DFT results

Ag(100) contact on Dy2O3(110) | r2SCAN+rVV10 with HSE06 band edges (remark: this method failed a lab check: a barrier's change between two metals on one substrate; 4f levels left out) | Ec − EF at the interface 2.32 eV | EF − Ev at the interface 3.17 eV
La2Pd6Zn (P-3m1) | r2SCAN | intraband plasma frequency Ωp 3.8 eV | rms Fermi velocity 0.64 ×10⁶ m/s | N_↑(EF) + N_↓(EF) 0.26 per eV per atom | electron–phonon coupling constant λ 0.16 | transport electron-phonon coupling constant 0.16 | phonon energy at 50% of the integrated transport EPC strength λtr 11 meV
Sn7C3 (Cm) | PET-OMAD-S (machine-learned potential) | formation energy from the elements 0.6 eV atom⁻¹
Ca3MgSe4 (Imm2) | MACE-MPA-0 (machine-learned potential) | Debye temperature from elastic constants 229.2 K